First-principles data

PbFe2(AsO4)2(OH)2 in C2/m
functional: r²SCAN
cell volume V: 393.4 Å³
number of atoms in the cell: 34
volume per atom: 11.57 Å³

NaMn2AsO in P4mm, No. 99
functional: r²SCAN
cell volume V (5 atoms): 89.85 Å³
volume per atom: 17.97 Å³